DFT results

C$_{8}$H$_{2}$Ag$_{5}$N$_{5}$O$_{9}$ (P$\bar{1}$) by r2SCAN+rVV10 -> average electron effective mass 1.60 mₑ
Bi$_{2}$MgTe$_{4}$ (R$\bar{3}$m) by LDA -> average electron effective mass 0.12 mₑ
Ag$_{2}$SiTe$_{4}$Zn (I$\bar{4}$) by r2SCAN+rVV10 -> average electron effective mass 0.15 mₑ
YGaN2 (P3m1) by TM -> average electron effective mass 0.13 mₑ
CsSrRhF6 (Imma) by r2SCAN -> average electron effective mass 2.10 mₑ
α-cristobalite GeO$_{2}$, +1.6% biaxial strain in the (100) plane by HSE06 -> average electron effective mass 0.46 mₑ
F$_{2}$Mg$_{3}$O$_{4}$Si (Pnma) by r2SCAN -> average electron effective mass 0.46 mₑ
Hg$_{2}$Pb$_{2}$Te$_{7}$Zn$_{3}$ (R3m) by PBEsol -> average electron effective mass 0.58 mₑ